{"compound": "F3HMgRb2", "system": "(100)-cut slab, thickness ≈ 10 Å, indexed as {100} in the underlying tetragonal cell, Cs substituted for the outermost Rb", "method": "HSE06", "VBM depth below vacuum [eV]": 4.89}
{"compound": "Co4Mn2Pd3", "space_group": "C2/m", "method": "HSE06", "total magnetic moment per atom [μ_B/atom]": 1.86}
{"compound": "Li2Cu5Si4O14", "space_group": "P-1", "method": "r2SCAN", "energy above the convex hull [meV/atom]": 42, "energy of cohesion [eV atom⁻¹]": 5.25, "calculated density [g/cm^3]": 4.10}
{"compound": "GeMgPt2", "space_group": "Cmcm", "method": "r2SCAN", "bulk modulus K [GPa]": 146}
{"compound": "Mg3La on AlGaN2(0001)", "method": "r2SCAN", "specific interfacial energy [J/m²]": 0.17}
{"compound": "yttrium oxybromide/bismuth oxybromide van der Waals heterostructure", "method": "r²SCAN+rVV10 with HSE06 band edges", "conduction band offset Ec(YOBr) − Ec(BiOBr) [eV]": 2.71}
{"compound": "Co21Ga0.5Cr1.5B6", "space_group": "Fm-3m", "system": "substitutionally disordered alloy", "method": "r2SCAN", "average Co–Ga nearest-neighbor distance [Å]": 2.38, "average Co–Cr nearest-neighbor distance [Å]": 2.35}
{"compound": "cubic CaZrF6", "space_group": "Fm-3m", "method": "PBEsol", "lowest ω_opt(Γ) (< 0 if imaginary) [cm-1]": 30.45, "mean high-frequency relative permittivity": 1.987, "directionally averaged long-wavelength refractive index": 1.410, "Δn (ne − no)": 0.000}